{"compound": "monoclinic Ga₃In₃AsSb₅", "space_group": "Cm, no. 8", "method": "PET-OMAD-S (machine-learned potential)", "unit cell volume [Å³]": 729.0, "number of formula units Z": 2}
{"compound": "TiZrMoSi6", "space_group": "P2", "method": "GGA-PBEsol", "conventional cell volume [Å³]": 129.4, "number of formula units Z": 1}
{"compound": "triclinic MgSb₂F₁₂", "space_group": "P1̄, no. 2", "method": "rVV10", "unit cell volume (Z = 1) [Å³]": 201.0}
{"compound": "Sr2CoO3", "space_group": "C2/m", "method": "r²SCAN+U", "cell volume V (12 atoms) [Å³]": 177.4}
{"compound": "Ba2SrSnN", "space_group": "P4/mmm", "method": "r²SCAN+rVV10", "volume of the unit cell (5 atoms) [Å³]": 158.2, "volume per atom [Å³]": 31.64}
{"compound": "tetragonal calcium ruthenium germanide CaRu₂Ge₂", "space_group": "I4/mmm, no. 139", "method": "GGA-PBE", "unit-cell volume (10 atoms) [Å³]": 184.4}
{"compound": "monoclinic TiC₃O₈", "space_group": "C2, no. 5", "method": "r²SCAN", "cell volume (Z = 2) [Å³]": 212.5}
{"compound": "rhombohedral AlGa₄P₂Sb₃", "space_group": "R3m, no. 160", "method": "SevenNet-0 (machine-learned potential)", "volume of the unit cell (hexagonal axes) [Å³]": 773.2, "number of formula units Z": 3}
{"compound": "tetragonal scandium titanium silicide Sc₂TiSi", "space_group": "P4/nmm, no. 129", "method": "r²SCAN", "unit-cell volume [Å³]": 162.1, "number of formula units Z": 2}
{"compound": "orthorhombic SnSi₂CGe₂", "space_group": "Imm2, no. 44", "method": "PET-MAD-S 1.6 (machine-learned potential)", "cell volume V [Å³]": 229.1, "number of formula units Z": 2, "volume per atom [Å³]": 19.09}
{"compound": "cubic Ca-Li compound CaLi₂", "space_group": "Fd3̄m, no. 227", "method": "r²SCAN+SOC", "cell volume [Å³]": 683.2, "number of formula units Z": 8}
{"compound": "triclinic C₅H₇N₃O₂", "space_group": "P1̄, no. 2", "method": "r²SCAN+rVV10", "cell volume (34 atoms) [Å³]": 295.1}